DFT results

With r²SCAN, we obtain for a neutral yttrium vacancy (V_{Y}) in X2-Y2SiO5 (8f (0.04, 0.24, 0.47), under yttrium-rich growth conditions) a formation enthalpy of 13.97 eV.
With r²SCAN, we obtain for CaMg6Zn6 (space group P6/mmm) (remark: metallic, and in good metals electrons carry most of the heat) a B/G ratio of 1.55, a longitudinal wave speed c_L of 5.07 km/s, a shear sound velocity of 2.99 km/s, an average speed of sound of 3.31 km/s, a T_D of 372 K and a minimum lattice thermal conductivity κ_min of 0.88 W/m-K.
Calculations on Mg(OH)F (space group P212121) with r²SCAN yield a formation energy per atom of -2.62 eV/atom.
With HSE06, we obtain for CoPt3 (space group P4/nmm) (remark: doubtful: it relaxed to a cell whose proportions differ from the given one's by over 8%) a computed band gap E_g of 0.00 eV.
With r²SCAN, we obtain for CuZn3 (space group Cmcm) a bare intraband plasma frequency ħω_p of 9.01 eV, a lowest bare plasma energy over all polarisations of 8.96 eV, a position of the lowest plasmon resonance of 12.30 eV, a solar absorptance at zero transmittance of 25 %, a fraction of daylight transmitted by a 10-nm-thick film of 16 % and a hyperbolic spectral bandwidth Δ(ħω) of 0.00 eV.
With r²SCAN+rVV10, we obtain for Na2TaNbTe4 (space group P-6m2) an atomic volume of 24.9 Å³/atom.
With r²SCAN+D3(BJ), we obtain for B2Al2NP3 (space group P3m1) (uniaxial ε_[11-20] = +1%, ε_⊥ = 0) a D(E) averaged from about 0.2 eV below to about 0.2 eV above E_F of 0.033 states/eV per atom.
With r²SCAN+rVV10, we obtain for LuCmTe3 (space group Cmcm) a magnitude of the Cm spin magnetic moment with spin-orbit coupling of 6.70 μ_B.
With r²SCAN-L, we obtain for Ru5Al3 (space group P-6m2) an atomic volume of 14.2 Å³/atom.
With LDA, we obtain for Hf3TiC2Te2 (space group P-3m1) a D(E) averaged from about 0.4 eV below to about 0.4 eV above E_F of 0.281 states/eV per atom.
Calculations on Cu2CrBr6 (space group R3) (same cell size and shape as Cu2CrCl6) with rev-vdW-DF2 yield a D(E) averaged from about 0.2 eV below to about 0.2 eV above E_F of 0.602 states/eV per atom, a spin polarization near E_F of 54.51 % and a maximum site-projected spin moment of 2.771 μ_B.
Calculations on BiSiTe3 (space group P-31m) with r²SCAN+rVV10 yield an electron effective mass in the ab plane of 0.32 m_e and an effective mass of electrons along the crystallographic c axis of 0.21 m_e.
Calculations on ZrCo2Ga Heusler alloy (-1% isotropic strain within the (001) plane) with PBEsol yield a net magnetization of 0.24 μB/atom.
With r²SCAN, we obtain for LaYCo4P4 (space group P4/mmm) a log-log slope of magnetic moment versus volume of 0.55 and a B of 129 GPa.
With r²SCAN, we obtain for the (101) surface of RbReO4 (space group I41/a) (ending in O over O, Re and O) an outward displacement of the outermost O atoms relative to the slab centre of -0.16 Å.
Calculations on MoSi-terminated Mo3Si(001) (A15 type) covered by Na(110) with r²SCAN+rVV10 yield an interfacial cleavage energy of 1.61 J/m^2, a work of adhesion (lesser of the work of separation and twice the metal surface energy) of 0.53 J/m^2, a Young's contact angle of 0 ° and a film–substrate separation of 2.51 Å.
With r²SCAN+U, we obtain for the (001) face of orthorhombic LaCrO3 (terminated by 2 O over O) an outward displacement of the outermost O atoms relative to the slab centre of -0.28 Å.
Calculations on YRhGe2 (space group Cmcm) with r²SCAN yield a mass density of 7.31 g/cm^3, a decomposition energy (negative if stable) of 56 meV atom⁻¹, an atomisation energy per atom of 5.17 eV/atom and a N(E_F) of 0.38 per eV per atom.
Calculations on Sr3Gd4O9 (space group R3) (temperature: 300 K) with r²SCAN yield an a-axis phonon thermal conductivity κ_ph of 2.1 W/m-K, a κ_ph ∥ b of 2.1 W/m-K and a c-axis phonon thermal conductivity k_ph of 2.0 W/m-K.
Calculations on FeIn2GaO6 (space group Pmma) with r²SCAN+U+rVV10 yield a computed min. direct gap of 2.19 eV.
With AM05, we obtain for CrPdNi4 (space group F-43m) (on the lattice of WPdNi4) a net magnetization of 0.30 μB/atom.
With r²SCAN with HSE06 band edges, we obtain for interstitial Cd in K2Cd(SeO3)2 (space group R-3m) (remark: further charges may be stable) a (0/2+) charge transition level above the VBM of 3.18 eV and a (0/2+) charge transition level below the CBM of 2.29 eV.
With r²SCAN, we obtain for CrPt2Cu (space group I4/mmm) a quadrupole asymmetry parameter for chromium of 0.99, a magnitude of the Cr quadrupole coupling constant of 4.03 MHz, a highest pure quadrupole resonance frequency of chromium of 2.32 MHz, a V_zz(Cu) of -2.12 ×10²¹ V/m² and a quadrupole asymmetry parameter for copper of 0.08.
With HSE06+BSE, we obtain for BaAg2C2O6 (space group P-3) (same cell size and shape as PbAg2C2O6) an E_b (lowest direct exciton) of 1.140 eV, an energy of the lowest optically active exciton of 3.686 eV and a refractive index at 589 nm including excitonic effects of 1.862.
Calculations on La2AgSi (space group Fm-3m) with r²SCAN yield a D(E) averaged from about 0.2 eV below to about 0.2 eV above E_F of 0.927 states/eV per atom, a mean Fermi velocity ⟨v_F⟩ of 2.525 10⁵ m/s, a Poisson's ratio from the Hill-averaged bulk and shear moduli of 0.341, a polycrystalline P-wave velocity of 3.736 km/s, a transverse acoustic velocity v_T in polycrystalline form of 1.834 km/s and a Debye temperature from elastic constants of 205.2 K.
With r²SCAN+rVV10, we obtain for BaSiF6(11-20) [R-3m]/NaH(100) [Fm-3m] a work of separation (WoS) of 0.38 J/m^2, a minimum interfacial distance of 2.28 Å and an interfacial dipole energy of 0.42 eV.
Calculations on α-quartz BeF2 (space group P3121) with r²SCAN yield an average QTAIM charge of Be of 1.79 e and an average QTAIM charge of F of -0.90 e.
Calculations on Si on Al's site in AlTaO4 (space group I41md) with r²SCAN with HSE06 band edges (remark: further charges may be stable) yield a photoluminescence linewidth at 300 K for recombination of a valence-band hole with the defect in charge state 0 of 0.68 eV.
With HSE06, we obtain for the tellurium–vacancy pair (V_{Si}–Te_{Si}) in diamond cubic Si (space group Fd-3m) a μ_spin(q = +1) of 1 μ_B, a μ_spin(q = -1) of 1 μ_B and a μ_spin(q = -2) of 0 μ_B.
Calculations on TiZn (space group Pmma) with r²SCAN yield a resistivity–mean free path product along the worst axis of 21.4 ×10⁻¹⁶ Ω m².
With r²SCAN+rVV10, we obtain for CoNbTe5 (space group Cmcm) a Co 3d contribution to N(E_F) in states per eV per Co atom of 0.57, a Nb 4d contribution to N(E_F) in states per eV per Nb atom of 0.46, a Te 5s contribution to N(E_F) in states per eV per Te atom of 0.010 and a Te 5p contribution to N(E_F) in states per eV per Te atom of 0.34.
Calculations on Ca3Pt4As4 (space group Pmmm) with r²SCAN yield a shortest Pt–As bond length of 2.40 Å, a shortest Ca–As bond length of 3.13 Å and a shortest Ca–Pt bond length of 3.13 Å.